Computed values

SevenNet-l3i5 (machine-learned potential) predicts that N<sub>2</sub>OSn<sub>2</sub>Ti in I4/mmm has a volume of the unit cell (Z = 2) of 165.0 Å³.

PET-OMat-S (machine-learned potential) predicts that Mo3Cr3Pb2 in R32 has a volume of the unit cell (hexagonal axes) of 392.4 Å³, a number of formula units Z of 3 and a volume per atom of 16.35 Å³.

r²SCAN predicts that Mg7CuO8 in P4/mmm has a volume of the unit cell of 148.6 Å³ and a number of atoms in the cell of 16.

r²SCAN gives AlLa<sub>2</sub>O<sub>6</sub>Ru in R-3 a volume of the unit cell (hexagonal axes) of 350.6 Å³ and a number of atoms in the cell of 30.